Simulation summary

orthorhombic CoTa₂P (space group No. 38) was studied in r²SCAN, where its Drude plasma energy ħΩ_p equals 3.24 eV, its √⟨v_F²⟩ equals 2.71 ×10⁵ m/s, its resistivity–mean free path product (ρλ) equals 13.7 ×10⁻¹⁶ Ω m², its ħω_p,min equals 2.76 eV, its largest principal value of ωp equals 3.50 eV and its ρ × λ (best axis) equals 11.2 ×10⁻¹⁶ Ω m².
tetragonal NiLaPO (space group No. 129) was studied in r²SCAN, where its Drude plasma energy ħΩ_p equals 4.01 eV, its √⟨v_F²⟩ equals 5.54 ×10⁵ m/s, its resistivity–mean free path product (ρλ) equals 17.1 ×10⁻¹⁶ Ω m², its ħω_p,min equals 0.42 eV, its largest principal value of ωp equals 4.90 eV and its ρ × λ (best axis) equals 11.5 ×10⁻¹⁶ Ω m².
tetragonal Ga₅CuRh₄ (space group No. 123) was studied in r²SCAN, where its Drude plasma energy ħΩ_p equals 4.14 eV, its √⟨v_F²⟩ equals 5.77 ×10⁵ m/s, its resistivity–mean free path product (ρλ) equals 18.3 ×10⁻¹⁶ Ω m², its ħω_p,min equals 4.07 eV, its largest principal value of ωp equals 4.18 eV and its ρ × λ (best axis) equals 17.9 ×10⁻¹⁶ Ω m².
Li5Pd6Sn (space group Cmmm) was studied in r²SCAN, where its Drude plasma energy ħΩ_p equals 5.08 eV, its √⟨v_F²⟩ equals 7.92 ×10⁵ m/s, its resistivity–mean free path product (ρλ) equals 16.2 ×10⁻¹⁶ Ω m², its ħω_p,min equals 4.67 eV, its largest principal value of ωp equals 5.51 eV and its ρ × λ (best axis) equals 14.3 ×10⁻¹⁶ Ω m².
tetragonal ZnTa₄B (space group No. 124) was studied in r²SCAN, where its Drude plasma energy ħΩ_p equals 3.38 eV, its √⟨v_F²⟩ equals 3.73 ×10⁵ m/s, its resistivity–mean free path product (ρλ) equals 17.4 ×10⁻¹⁶ Ω m², its ħω_p,min equals 2.67 eV, its largest principal value of ωp equals 4.47 eV and its ρ × λ (best axis) equals 10.9 ×10⁻¹⁶ Ω m².
hexagonal Pd₂Ni₆LaCaB₂ (space group No. 191) was studied in r²SCAN, where its Drude plasma energy ħΩ_p equals 3.68 eV, its √⟨v_F²⟩ equals 4.56 ×10⁵ m/s, its resistivity–mean free path product (ρλ) equals 17.5 ×10⁻¹⁶ Ω m², its ħω_p,min equals 3.20 eV, its largest principal value of ωp equals 4.50 eV and its ρ × λ (best axis) equals 12.8 ×10⁻¹⁶ Ω m².
Within r²SCAN, tetragonal In₅AgMg₄ (space group No. 123) is found to have a Drude plasma energy ħΩ_p of 7.60 eV, a √⟨v_F²⟩ of 11.9 ×10⁵ m/s, a resistivity–mean free path product (ρλ) of 10.8 ×10⁻¹⁶ Ω m², a ħω_p,min of 6.50 eV, a largest principal value of ωp of 8.10 eV and a ρ × λ (best axis) of 9.75 ×10⁻¹⁶ Ω m².
Within r²SCAN, hexagonal Zr₆Si₂P (space group No. 189) is found to have a Drude plasma energy ħΩ_p of 2.39 eV, a √⟨v_F²⟩ of 4.11 ×10⁵ m/s, a resistivity–mean free path product (ρλ) of 36.2 ×10⁻¹⁶ Ω m², a ħω_p,min of 1.67 eV, a largest principal value of ωp of 3.39 eV and a ρ × λ (best axis) of 18.3 ×10⁻¹⁶ Ω m².
Within r²SCAN+rVV10, monoclinic Nb₄FeS₈ (space group No. 12) is found to have a Drude plasma energy ħΩ_p of 1.42 eV, a √⟨v_F²⟩ of 1.93 ×10⁵ m/s, a resistivity–mean free path product (ρλ) of 51.5 ×10⁻¹⁶ Ω m², a ħω_p,min of 0.82 eV, a largest principal value of ωp of 1.77 eV and a ρ × λ (best axis) of 35.6 ×10⁻¹⁶ Ω m².
Within r²SCAN, orthorhombic PtLu₂Si (space group No. 38) is found to have a Drude plasma energy ħΩ_p of 3.29 eV, a √⟨v_F²⟩ of 3.90 ×10⁵ m/s, a resistivity–mean free path product (ρλ) of 19.0 ×10⁻¹⁶ Ω m², a ħω_p,min of 2.14 eV, a largest principal value of ωp of 4.40 eV and a ρ × λ (best axis) of 11.4 ×10⁻¹⁶ Ω m².
trigonal PtPdHf (space group No. 164) was studied in r²SCAN, where its Drude plasma energy ħΩ_p equals 5.45 eV, its √⟨v_F²⟩ equals 6.26 ×10⁵ m/s, its resistivity–mean free path product (ρλ) equals 11.0 ×10⁻¹⁶ Ω m², its ħω_p,min equals 5.41 eV, its largest principal value of ωp equals 5.53 eV and its ρ × λ (best axis) equals 11.0 ×10⁻¹⁶ Ω m².
Within r²SCAN, hexagonal Cu₉Mg₂Nd (space group No. 194) is found to have a Drude plasma energy ħΩ_p of 3.87 eV, a √⟨v_F²⟩ of 4.49 ×10⁵ m/s, a resistivity–mean free path product (ρλ) of 16.1 ×10⁻¹⁶ Ω m², a ħω_p,min of 3.30 eV, a largest principal value of ωp of 4.83 eV and a ρ × λ (best axis) of 10.7 ×10⁻¹⁶ Ω m².
Within r²SCAN, orthorhombic iron palladium (FePd) (space group No. 51) is found to have a Drude plasma energy ħΩ_p of 6.38 eV, a √⟨v_F²⟩ of 5.93 ×10⁵ m/s, a resistivity–mean free path product (ρλ) of 9.14 ×10⁻¹⁶ Ω m², a ħω_p,min of 6.11 eV, a largest principal value of ωp of 6.81 eV and a ρ × λ (best axis) of 6.72 ×10⁻¹⁶ Ω m².
SrLa2Se3 (space group Immm) was studied in r²SCAN+rVV10, where its Drude plasma energy ħΩ_p equals 4.19 eV, its √⟨v_F²⟩ equals 6.57 ×10⁵ m/s, its resistivity–mean free path product (ρλ) equals 18.9 ×10⁻¹⁶ Ω m², its ħω_p,min equals 3.50 eV, its largest principal value of ωp equals 4.55 eV and its ρ × λ (best axis) equals 16.7 ×10⁻¹⁶ Ω m².
monoclinic GaRh₄Y₄ (space group No. 12) was studied in r²SCAN, where its Drude plasma energy ħΩ_p equals 2.91 eV, its √⟨v_F²⟩ equals 3.58 ×10⁵ m/s, its resistivity–mean free path product (ρλ) equals 23.1 ×10⁻¹⁶ Ω m², its ħω_p,min equals 2.06 eV, its largest principal value of ωp equals 3.71 eV and its ρ × λ (best axis) equals 15.0 ×10⁻¹⁶ Ω m².
Within r²SCAN, CaMg9Pd3 (space group C2/m) is found to have a Drude plasma energy ħΩ_p of 4.87 eV, a √⟨v_F²⟩ of 6.76 ×10⁵ m/s, a resistivity–mean free path product (ρλ) of 15.2 ×10⁻¹⁶ Ω m², a ħω_p,min of 4.16 eV, a largest principal value of ωp of 5.52 eV and a ρ × λ (best axis) of 12.6 ×10⁻¹⁶ Ω m².
tetragonal SnAgMg (space group No. 139) was studied in r²SCAN, where its Drude plasma energy ħΩ_p equals 7.74 eV, its √⟨v_F²⟩ equals 11.8 ×10⁵ m/s, its resistivity–mean free path product (ρλ) equals 10.6 ×10⁻¹⁶ Ω m², its ħω_p,min equals 7.06 eV, its largest principal value of ωp equals 8.07 eV and its ρ × λ (best axis) equals 9.75 ×10⁻¹⁶ Ω m².
Within r²SCAN+rVV10, tetragonal AuAg₂SiTe₄ (space group No. 121) is found to have a Drude plasma energy ħΩ_p of 2.65 eV, a √⟨v_F²⟩ of 3.48 ×10⁵ m/s, a resistivity–mean free path product (ρλ) of 26.6 ×10⁻¹⁶ Ω m², a ħω_p,min of 2.54 eV, a largest principal value of ωp of 2.70 eV and a ρ × λ (best axis) of 24.5 ×10⁻¹⁶ Ω m².
Within r²SCAN, tetragonal Pd₁₄FeW (space group No. 123) is found to have a Drude plasma energy ħΩ_p of 3.85 eV, a √⟨v_F²⟩ of 2.94 ×10⁵ m/s, a resistivity–mean free path product (ρλ) of 12.1 ×10⁻¹⁶ Ω m², a ħω_p,min of 3.38 eV, a largest principal value of ωp of 4.06 eV and a ρ × λ (best axis) of 11.5 ×10⁻¹⁶ Ω m².
rhombohedral Sc₂GeTe (space group No. 166) was studied in r²SCAN, where its Drude plasma energy ħΩ_p equals 2.19 eV, its √⟨v_F²⟩ equals 5.77 ×10⁵ m/s, its resistivity–mean free path product (ρλ) equals 59.8 ×10⁻¹⁶ Ω m², its ħω_p,min equals 2.08 eV, its largest principal value of ωp equals 2.24 eV and its ρ × λ (best axis) equals 57.5 ×10⁻¹⁶ Ω m².
hexagonal InAuTi (space group No. 194) was studied in r²SCAN, where its Drude plasma energy ħΩ_p equals 3.21 eV, its √⟨v_F²⟩ equals 4.17 ×10⁵ m/s, its resistivity–mean free path product (ρλ) equals 21.0 ×10⁻¹⁶ Ω m², its ħω_p,min equals 3.18 eV, its largest principal value of ωp equals 3.26 eV and its ρ × λ (best axis) equals 20.3 ×10⁻¹⁶ Ω m².
Mg3Pd6Zn (space group P21/m) was studied in r²SCAN, where its Drude plasma energy ħΩ_p equals 4.51 eV, its √⟨v_F²⟩ equals 6.26 ×10⁵ m/s, its resistivity–mean free path product (ρλ) equals 16.0 ×10⁻¹⁶ Ω m², its ħω_p,min equals 3.84 eV, its largest principal value of ωp equals 4.89 eV and its ρ × λ (best axis) equals 13.4 ×10⁻¹⁶ Ω m².
Within r²SCAN, tetragonal Al₃Mn₄W (space group No. 123) is found to have a Drude plasma energy ħΩ_p of 2.94 eV, a √⟨v_F²⟩ of 3.73 ×10⁵ m/s, a resistivity–mean free path product (ρλ) of 21.6 ×10⁻¹⁶ Ω m², a ħω_p,min of 0.50 eV, a largest principal value of ωp of 3.59 eV and a ρ × λ (best axis) of 14.5 ×10⁻¹⁶ Ω m².
orthorhombic IrCo₂Hf₃ (space group No. 65) was studied in r²SCAN, where its Drude plasma energy ħΩ_p equals 3.99 eV, its √⟨v_F²⟩ equals 4.58 ×10⁵ m/s, its resistivity–mean free path product (ρλ) equals 14.9 ×10⁻¹⁶ Ω m², its ħω_p,min equals 3.27 eV, its largest principal value of ωp equals 4.82 eV and its ρ × λ (best axis) equals 10.5 ×10⁻¹⁶ Ω m².